First-principles data

With r²SCAN+U, we obtain for CuNi2CrO6 [P21/m] a ΔE_f of -1.30 eV atom⁻¹.
With DFT-r2SCAN, we obtain for MgZn3 [P63/mmc] an ε_1 at 633 nm of -37 and an ε″(633 nm) of 28.
With DFT-r2SCAN, we obtain for PtRhTa [Imm2, No. 44] a volume-normalised absorption cross-section of a small spherical particle in water over 400–700 nm of 8.8 μm²/μm³ and a volume-normalised absorption cross-section of a small spherical particle in water over 700–1350 nm of 4.9 μm²/μm³.
Calculations on Fm-3m TaN(100) on Fm-3m Cs2TeBr6(100) with r²SCAN+rVV10 (remark: this method failed a lab check: work of separation) yield an interface separation energy of 0.27 J m⁻².
With Boltzmann equation in r²SCAN, with Al's mass set to 45, we obtain for ScAl(BO3)2 [R-3] (temperature: 300, grain: 20, mass of: Al, mass: 45.0) a r2SCAN Boltzmann-transport lattice thermal conductivity κ_lat at 300 K, averaged over x, y and z, with the mass of one element artificially changed of 19.02 W/(m K), a phonon thermal conductivity κ_ph in the highest-κ direction at 300 K, from the Boltzmann equation with r2SCAN and a modified mass for one element of 20.32 W/(m K), a lattice thermal conductivity along the least conductive direction at 300 K (BTE, r2SCAN, one element's atomic mass modified) of 16.40 W/(m K), a lattice thermal conductivity anisotropy κ_max/κ_min at 300 K with one element's mass changed (BTE, r2SCAN) of 1.24, a direction-averaged κ_L at 300 K without isotope scattering (r2SCAN phonon BTE, modified atomic mass for one element) of 19.17 W/(m K) and an average frequency-normalised phonon broadening at 300 K from Boltzmann transport in r2SCAN with a modified mass for one element of 0.90 %.
Calculations on Sn₂HgNiY [I-4m2, No. 119] with DFT-PBEsol yield a ΔE_f of -0.23 eV atom⁻¹.
Calculations on UPa₃K₄Te₈ [R-3m, No. 166] with r²SCAN+rVV10 yield a ΔE_f of -1.18 eV atom⁻¹.
With DFT-r2SCAN, we obtain for Ta₃MgCa₄N₈ [R-3m, No. 166] a L* (CIELAB colour) of 55, a CIELAB a* of -2, a b* (CIELAB color) of -8 and a CIELAB chroma of 8.
Calculations on PuI₂Cl [Immm, No. 71] with r²SCAN+rVV10 yield a m_e* of 6.30 m_0.
Calculations on YBr3 [R-3] with r²SCAN+rVV10 yield an average second-order on-site IFC of Y atoms of 144 N/m and an average second-order on-site IFC of Br atoms of 64 N/m.
With r²SCAN+rVV10, we obtain for C₆H₁₀N₁₈O₂ [P-1, No. 2] a m_e* of 12.00 m_0.
With r²SCAN+rVV10, we obtain for Zn₂Ni₃CoSc₆ [I4mm, No. 107] ((001) biaxial strain, ε_∥ = +1.6%, ε_⊥ = 0) a calculated bandgap of 0.00 eV.
With r²SCAN with spin–orbit coupling, we obtain for electrons in ZnRh2Se4 [Fd-3m] (remark: The undoped crystal's own electrons and holes change the coefficient by 10 μV/K or more up to 10¹⁸ per cm³ at 600 K and up to 10¹⁹ at 900 K, and the second set's often at heavier doping and lower temperature too. Those values hang on the gap, and on giving electrons and holes the same relaxation time. r2SCAN usually makes a gap too narrow. HSE06 gives these bands a gap of 1.17 eV) a thermopower S with 1e+18 carriers/cm³ at 900 K of -331 μV/K, a thermopower S with 1e+19 carriers/cm³ at 900 K of -354 μV/K, a thermopower S with 1e+20 carriers/cm³ at 900 K of -285 μV/K and a thermopower S with 1e+21 carriers/cm³ at 900 K of -139 μV/K.
With DFT-r2SCAN, we obtain for CuYCaSe₃ [Cmcm, No. 63] a calculated bandgap of 1.32 eV.
With r²SCAN+rVV10 shifted to the HSE06 gap, we obtain for C₁₀H₁₈CaCl₂N₂O₄ [P2₁/c, No. 14] a refractive index n for 589 nm light polarised at 52° to the c axis of 1.60, a refractive index for 589 nm light polarised at an angle of 34° to the a-axis of 1.64 and an index of refraction for b-polarized light (589 nm) of 1.67.
With DFT-HSE06, we obtain for beta-GeBr₄ a calculated lowest direct bandgap of 4.24 eV and a calculated SOC-corrected band gap of 4.15 eV.